According to r²SCAN, hexagonal Ni₃Pd (P6₃/mmc, #194) has an E above hull of 80 meV per atom, an atomisation energy per atom of 4.44 eV atom⁻¹, an electronic density of states at the Fermi level N(EF) of 1.28 per eV per atom, a γ_band of 12.04 mJ/(mol K²) and a density of 9.97 g/cm3.
At the r²SCAN level, hexagonal La₃Mg₂Pd₃ (P6₃/mcm, #193) shows an E above hull of 48 meV per atom, an atomisation energy per atom of 4.10 eV atom⁻¹, an electronic density of states at the Fermi level N(EF) of 0.76 per eV per atom, a γ_band of 14.32 mJ/(mol K²) and a density of 6.69 g/cm3.
According to r²SCAN, hexagonal LuAgSn (P6̄2m, #189) has an E above hull of 15 meV per atom, an atomisation energy per atom of 4.02 eV atom⁻¹, an electronic density of states at the Fermi level N(EF) of 0.13 per eV per atom, a γ_band of 0.90 mJ/(mol K²), a density of 9.87 g/cm3 and a SOC-corrected formation energy of -0.533 eV atom⁻¹.
According to r²SCAN, orthorhombic TaNbRhPt (Pmmm, #47) has an E above hull of 2 meV per atom, an atomisation energy per atom of 7.00 eV atom⁻¹, an electronic density of states at the Fermi level N(EF) of 0.65 per eV per atom, a γ_band of 6.16 mJ/(mol K²), a density of 14.97 g/cm3 and a SOC-corrected formation energy of -0.621 eV atom⁻¹.
At the r²SCAN level, orthorhombic Ni₅As (Cmmm, #65) shows an E above hull of 61 meV per atom, an atomisation energy per atom of 4.42 eV atom⁻¹, an electronic density of states at the Fermi level N(EF) of 1.05 per eV per atom, a γ_band of 14.88 mJ/(mol K²) and a density of 9.28 g/cm3.
At the r²SCAN level, BaZn2Al (Cmcm) shows an E above hull of 50 meV per atom, an atomisation energy per atom of 2.37 eV atom⁻¹, an electronic density of states at the Fermi level N(EF) of 0.49 per eV per atom, a γ_band of 4.64 mJ/(mol K²) and a density of 4.98 g/cm3.
According to r²SCAN, ScMgGa (P63/mmc) has an E above hull of 54 meV per atom, an atomisation energy per atom of 3.29 eV atom⁻¹, an electronic density of states at the Fermi level N(EF) of 0.60 per eV per atom, a γ_band of 4.23 mJ/(mol K²) and a density of 3.93 g/cm3.
At the r²SCAN level, trigonal Mg₂Rh₃Ga (P3̄m1, #164) shows an E above hull of 0.0 meV per atom, an atomisation energy per atom of 4.41 eV atom⁻¹, an electronic density of states at the Fermi level N(EF) of 0.35 per eV per atom, a γ_band of 5.04 mJ/(mol K²) and a density of 8.36 g/cm3.
At the r²SCAN level, Ta2W (P-3m1) shows an E above hull of 19 meV per atom, an atomisation energy per atom of 8.02 eV atom⁻¹, an electronic density of states at the Fermi level N(EF) of 0.95 per eV per atom, a γ_band of 6.75 mJ/(mol K²), a density of 17.55 g/cm3 and a SOC-corrected formation energy of -0.057 eV atom⁻¹.
At the r2SCAN+U level, orthorhombic Co₂O₃F (Cmcm, #63) shows an E above hull of 188 meV per atom, an electronic density of states at the Fermi level N(EF) of 0.02 per eV per atom, a γ_band of 0.30 mJ/(mol K²) and a density of 5.60 g/cm3.
According to r²SCAN, TiCuGe (I4/mmm) has an E above hull of 0.0 meV per atom, an atomisation energy per atom of 4.64 eV atom⁻¹, an electronic density of states at the Fermi level N(EF) of 0.31 per eV per atom, a γ_band of 2.22 mJ/(mol K²) and a density of 7.05 g/cm3.
According to r²SCAN, monoclinic Mg₄PtBi (C2/c, #15) has an E above hull of 78 meV per atom, an atomisation energy per atom of 2.92 eV atom⁻¹, an electronic density of states at the Fermi level N(EF) of 0.33 per eV per atom, a γ_band of 4.62 mJ/(mol K²), a density of 6.01 g/cm3 and a SOC-corrected formation energy of -0.430 eV atom⁻¹.
According to r²SCAN, orthorhombic Sc₃NiAg (Fmmm, #69) has an E above hull of 87 meV per atom, an atomisation energy per atom of 4.16 eV atom⁻¹, an electronic density of states at the Fermi level N(EF) of 0.82 per eV per atom, a γ_band of 9.70 mJ/(mol K²) and a density of 5.10 g/cm3.
At the r²SCAN level, tetragonal FeCo₂Ga₄ (I4/mmm, #139) shows an E above hull of 78 meV per atom, an atomisation energy per atom of 3.76 eV atom⁻¹, an electronic density of states at the Fermi level N(EF) of 0.30 per eV per atom, a γ_band of 4.90 mJ/(mol K²) and a density of 8.09 g/cm3.
At the r²SCAN level, monoclinic Rh₆PtZn (C2/m, #12) shows an E above hull of 51 meV per atom, an atomisation energy per atom of 5.08 eV atom⁻¹, an electronic density of states at the Fermi level N(EF) of 1.09 per eV per atom, a γ_band of 20.48 mJ/(mol K²), a density of 13.14 g/cm3 and a SOC-corrected formation energy of -0.110 eV atom⁻¹.
According to r²SCAN, tetragonal YSc₄Ru₅ (P4/mmm, #123) has an E above hull of 23 meV per atom, an atomisation energy per atom of 5.66 eV atom⁻¹, an electronic density of states at the Fermi level N(EF) of 0.78 per eV per atom, a γ_band of 18.3 mJ/(mol K²) and a density of 7.60 g/cm3.
At the r²SCAN level, orthorhombic VMnIr₂ (Pmm2, #25) shows an E above hull of 70 meV per atom, an atomisation energy per atom of 6.01 eV atom⁻¹, an electronic density of states at the Fermi level N(EF) of 0.66 per eV per atom, a γ_band of 6.20 mJ/(mol K²), a density of 14.99 g/cm3 and a SOC-corrected formation energy of -0.471 eV atom⁻¹.
At the r2SCAN+rVV10 level, tetragonal HgBiSb (I4mm, #107) shows an E above hull of 101 meV per atom, an atomisation energy per atom of 1.94 eV atom⁻¹, an electronic density of states at the Fermi level N(EF) of 0.36 per eV per atom, a γ_band of 2.55 mJ/(mol K²), a density of 9.72 g/cm3 and a SOC-corrected formation energy of 0.107 eV atom⁻¹.
According to r²SCAN, InAl2SnS6 (C2/c) has an E above hull of 77 meV per atom, an atomisation energy per atom of 3.93 eV atom⁻¹, an electronic density of states at the Fermi level N(EF) of 0.20 per eV per atom, a γ_band of 4.8 mJ/(mol K²), a density of 3.60 g/cm3 and a SOC-corrected formation energy of -0.869 eV atom⁻¹.
At the r²SCAN level, tetragonal Cu₂AuAsSe₄ (I4̄2m, #121) shows an E above hull of 67 meV per atom, an atomisation energy per atom of 3.13 eV atom⁻¹, an electronic density of states at the Fermi level N(EF) of 0.15 per eV per atom, a γ_band of 2.80 mJ/(mol K²), a density of 6.56 g/cm3 and a SOC-corrected formation energy of -0.103 eV atom⁻¹.
At the r²SCAN level, Ti6Ga2N (P4/mmm) shows an E above hull of 54 meV per atom, an atomisation energy per atom of 5.04 eV atom⁻¹, an electronic density of states at the Fermi level N(EF) of 0.80 per eV per atom, a γ_band of 17.01 mJ/(mol K²) and a density of 5.48 g/cm3.
According to r²SCAN, hexagonal ScNi₇ (P6̄m2, #187) has an E above hull of 106 meV per atom, an atomisation energy per atom of 4.67 eV atom⁻¹, an electronic density of states at the Fermi level N(EF) of 1.31 per eV per atom, a γ_band of 24.80 mJ/(mol K²) and a density of 8.24 g/cm3.
According to r2SCAN+U, rhombohedral NiPtO₂ (R3̄m, #166) has an E above hull of 2 meV per atom, an electronic density of states at the Fermi level N(EF) of 0.35 per eV per atom, a γ_band of 3.28 mJ/(mol K²), a density of 10.96 g/cm3 and a SOC-corrected formation energy of -0.908 eV atom⁻¹.
According to r²SCAN, trigonal BaInIrO₆ (P312, #149) has an E above hull of 123 meV per atom, an atomisation energy per atom of 4.67 eV atom⁻¹, an electronic density of states at the Fermi level N(EF) of 0.62 per eV per atom, a γ_band of 13.14 mJ/(mol K²), a density of 6.22 g/cm3 and a SOC-corrected formation energy of -1.509 eV atom⁻¹.
At the r²SCAN level, cubic Sc₄NiAl (F4̄3m, #216) shows an E above hull of 0.0 meV per atom, an atomisation energy per atom of 4.43 eV atom⁻¹, an electronic density of states at the Fermi level N(EF) of 0.82 per eV per atom, a γ_band of 11.52 mJ/(mol K²) and a density of 3.63 g/cm3.
At the r²SCAN level, NpMgPd6 (P4/mmm) shows an E above hull of 0.0 meV per atom, an atomisation energy per atom of 4.45 eV atom⁻¹, an electronic density of states at the Fermi level N(EF) of 0.46 per eV per atom, a γ_band of 8.64 mJ/(mol K²), a density of 11.41 g/cm3 and a SOC-corrected formation energy of -0.617 eV atom⁻¹.
At the r²SCAN level, hexagonal Hf₂Ga (P6₃/mmc, #194) shows an E above hull of 99 meV per atom, an atomisation energy per atom of 5.55 eV atom⁻¹, an electronic density of states at the Fermi level N(EF) of 0.88 per eV per atom, a γ_band of 6.18 mJ/(mol K²), a density of 12.3 g/cm3 and a SOC-corrected formation energy of -0.366 eV atom⁻¹.
At the r²SCAN level, tetragonal Fe₇Co (P4/mmm, #123) shows an E above hull of 7 meV per atom, an atomisation energy per atom of 4.73 eV atom⁻¹, an electronic density of states at the Fermi level N(EF) of 0.61 per eV per atom, a γ_band of 11.44 mJ/(mol K²) and a density of 8.06 g/cm3.
At the r²SCAN level, trigonal PtAu₂ (P3̄m1, #164) shows an E above hull of 12 meV per atom, an atomisation energy per atom of 4.16 eV atom⁻¹, an electronic density of states at the Fermi level N(EF) of 0.41 per eV per atom, a γ_band of 2.88 mJ/(mol K²), a density of 19.56 g/cm3 and a SOC-corrected formation energy of 0.009 eV atom⁻¹.
According to r2SCAN+rVV10, Y5SiBi4 (I4/m) has an E above hull of 86 meV per atom, an atomisation energy per atom of 4.68 eV atom⁻¹, an electronic density of states at the Fermi level N(EF) of 0.26 per eV per atom, a γ_band of 6.2 mJ/(mol K²), a density of 7.28 g/cm3 and a SOC-corrected formation energy of -1.013 eV atom⁻¹.
At the r²SCAN level, rhombohedral BaCa₂Ag₉ (R3̄m, #166) shows an E above hull of 16 meV per atom, an atomisation energy per atom of 2.89 eV atom⁻¹, an electronic density of states at the Fermi level N(EF) of 0.35 per eV per atom, a γ_band of 9.8 mJ/(mol K²) and a density of 7.38 g/cm3.
According to r²SCAN, monoclinic Rb₂Tl₂RhO₆ (C2/m, #12) has an E above hull of 3 meV per atom, an atomisation energy per atom of 3.65 eV atom⁻¹, an electronic density of states at the Fermi level N(EF) of 0.30 per eV per atom, a γ_band of 7.8 mJ/(mol K²), a density of 6.97 g/cm3 and a SOC-corrected formation energy of -1.070 eV atom⁻¹.